Compound; Symmetry; Theory; Result
As1 La2 Pt1; Cmcm, no. 63; r2SCAN+rVV10; "free-carrier plasma frequency 3.36 eV; Fermi-surface rms average of vF 3.94 ×10⁵ m/s; ρ0 × λ 19.9 ×10⁻¹⁶ Ω m²; ωp,min 1.32 eV; maximum plasma frequency 4.09 eV; resistivity × MFP along the best axis 14.3 ×10⁻¹⁶ Ω m²"
Co1 Hf4 Mn3; P2/m, no. 10; r²SCAN; "free-carrier plasma frequency 2.29 eV; Fermi-surface rms average of vF 2.14 ×10⁵ m/s; ρ0 × λ 22.3 ×10⁻¹⁶ Ω m²; ωp,min 1.87 eV; maximum plasma frequency 2.77 eV; resistivity × MFP along the best axis 16.4 ×10⁻¹⁶ Ω m²"
Bi1 Pd4 Sb1; C2/m, no. 12; r²SCAN; "free-carrier plasma frequency 6.13 eV; Fermi-surface rms average of vF 8.26 ×10⁵ m/s; ρ0 × λ 11.2 ×10⁻¹⁶ Ω m²; ωp,min 5.87 eV; maximum plasma frequency 6.47 eV; resistivity × MFP along the best axis 9.96 ×10⁻¹⁶ Ω m²"
Ba5 In1 Zn2; I4/mcm, no. 140; r²SCAN; "free-carrier plasma frequency 1.44 eV; Fermi-surface rms average of vF 2.50 ×10⁵ m/s; ρ0 × λ 62.8 ×10⁻¹⁶ Ω m²; ωp,min 0.97 eV; maximum plasma frequency 1.62 eV; resistivity × MFP along the best axis 51.2 ×10⁻¹⁶ Ω m²"
Mn1 V3 Zr2; R-3m, no. 166; r²SCAN; "free-carrier plasma frequency 3.09 eV; Fermi-surface rms average of vF 2.77 ×10⁵ m/s; ρ0 × λ 15.8 ×10⁻¹⁶ Ω m²; ωp,min 2.89 eV; maximum plasma frequency 3.19 eV; resistivity × MFP along the best axis 15.0 ×10⁻¹⁶ Ω m²"
Al1 Ca1 Cu2 Zn1; Imm2, no. 44; r²SCAN; "free-carrier plasma frequency 6.57 eV; Fermi-surface rms average of vF 7.26 ×10⁵ m/s; ρ0 × λ 9.49 ×10⁻¹⁶ Ω m²; ωp,min 5.85 eV; maximum plasma frequency 7.21 eV; resistivity × MFP along the best axis 8.22 ×10⁻¹⁶ Ω m²"
BiMgPtO6; P42nm; r²SCAN; "free-carrier plasma frequency 0.51 eV; Fermi-surface rms average of vF 0.83 ×10⁵ m/s; ρ0 × λ 170 ×10⁻¹⁶ Ω m²; ωp,min 0.29 eV; maximum plasma frequency 0.59 eV; resistivity × MFP along the best axis 130 ×10⁻¹⁶ Ω m²"
Au1 Cu1 Zr2; Pmma, no. 51; r²SCAN; "free-carrier plasma frequency 4.21 eV; Fermi-surface rms average of vF 4.85 ×10⁵ m/s; ρ0 × λ 14.3 ×10⁻¹⁶ Ω m²; ωp,min 3.85 eV; maximum plasma frequency 4.44 eV; resistivity × MFP along the best axis 13.3 ×10⁻¹⁶ Ω m²"
Mg6 Pd1; Cmcm, no. 63; r²SCAN; "free-carrier plasma frequency 5.59 eV; Fermi-surface rms average of vF 8.50 ×10⁵ m/s; ρ0 × λ 14.5 ×10⁻¹⁶ Ω m²; ωp,min 4.81 eV; maximum plasma frequency 6.18 eV; resistivity × MFP along the best axis 12.6 ×10⁻¹⁶ Ω m²"
Ag4 Al2 La1 Mg1; R-3m, no. 166; r²SCAN; "free-carrier plasma frequency 5.14 eV; Fermi-surface rms average of vF 6.48 ×10⁵ m/s; ρ0 × λ 13.1 ×10⁻¹⁶ Ω m²; ωp,min 4.11 eV; maximum plasma frequency 5.58 eV; resistivity × MFP along the best axis 11.9 ×10⁻¹⁶ Ω m²"
O1 Ti4 Zn2; Fd-3m, no. 227; r²SCAN; "free-carrier plasma frequency 1.38 eV; Fermi-surface rms average of vF 1.51 ×10⁵ m/s; ρ0 × λ 42.0 ×10⁻¹⁶ Ω m²"
Eu2F5; C2/c; r²SCAN; "free-carrier plasma frequency 0.19 eV; Fermi-surface rms average of vF 0.10 ×10⁵ m/s; ρ0 × λ 136 ×10⁻¹⁶ Ω m²; ωp,min 0.14 eV; maximum plasma frequency 0.22 eV; resistivity × MFP along the best axis 109 ×10⁻¹⁶ Ω m²"
MnSb2O6; C2/m; r2SCAN+U; "free-carrier plasma frequency 0.77 eV; Fermi-surface rms average of vF 1.37 ×10⁵ m/s; ρ0 × λ 165 ×10⁻¹⁶ Ω m²; ωp,min 0.68 eV; maximum plasma frequency 0.84 eV; resistivity × MFP along the best axis 125 ×10⁻¹⁶ Ω m²"
Mg1 Rh2 Zn6; C2/m, no. 12; r²SCAN; "free-carrier plasma frequency 5.65 eV; Fermi-surface rms average of vF 7.42 ×10⁵ m/s; ρ0 × λ 12.0 ×10⁻¹⁶ Ω m²; ωp,min 4.77 eV; maximum plasma frequency 6.53 eV; resistivity × MFP along the best axis 9.14 ×10⁻¹⁶ Ω m²"
Dy1 Zn5; P6/mmm, no. 191; r²SCAN; "free-carrier plasma frequency 5.22 eV; Fermi-surface rms average of vF 7.79 ×10⁵ m/s; ρ0 × λ 14.6 ×10⁻¹⁶ Ω m²; ωp,min 4.96 eV; maximum plasma frequency 5.71 eV; resistivity × MFP along the best axis 13.1 ×10⁻¹⁶ Ω m²"
Ge1 Ni1 V2; P4/mmm, no. 123; r²SCAN; "free-carrier plasma frequency 3.96 eV; Fermi-surface rms average of vF 4.20 ×10⁵ m/s; ρ0 × λ 13.9 ×10⁻¹⁶ Ω m²; ωp,min 2.73 eV; maximum plasma frequency 4.46 eV; resistivity × MFP along the best axis 10.8 ×10⁻¹⁶ Ω m²"